Simulation summary

Q: What does HSE06 give for the (010) facet of Y2Si2O7 (P21/m) (top layer half a plane of Y, then 2 O, from the bulk band edges)?
A: The surface ionization energy is 6.21 eV.

Task: estimate the AM05 result for In3Ru6Ta2Zr (Cmmm) (remark: doubtful: it includes the strain energy of another functional's geometry).
Answer: energy of mixing from TaRu2In and ZrRu2In in the P4/mmm structure -22.42 meV/atom

Task: estimate the HSE06 result for Ag2LiSbSe4 (I-4).
Answer: theoretical least direct gap 1.17 eV, theoretical band gap with spin-orbit coupling 1.11 eV and theoretical least direct gap with spin-orbit coupling 1.11 eV

Task: estimate the r²SCAN result for trigonal Ti2C (R-3m).
Answer: unscreened plasma energy of free electrons 3.73 eV, least unscreened plasma energy over polarisations 3.00 eV, lowest plasmon 13.66 eV, sunlight absorbed by an opaque piece 48 %, daylight through a 10 nm film 33 % and width of hyperbolic range 0.00 eV

Q: What does r²SCAN+rVV10 give for NpIn3Br7 (Cm)?
A: The nearest neighbours (Np–Br) is 2.76 Å and the nearest neighbours (In–Br) is 2.97 Å.

Q: What does SevenNet-0 (machine-learned potential) give for ZrAgCu2LiSe4 (P-42m)?
A: The formation energy is -0.72 eV per atom.

Task: estimate the r²SCAN result for ordered Hf0.5Zr0.5O2 (I41md) (at a temperature of 300 K).
Answer: frequency below which heat is carried in 100 nm grains (50%) 108 cm-1 and frequency below which heat is carried in 100 nm grains (90%) 279 cm-1

Task: estimate the r²SCAN+U result for VSc3Na3O8 (R-3m).
Answer: energy above hull 46 meV/atom and density 3.52 g/cm³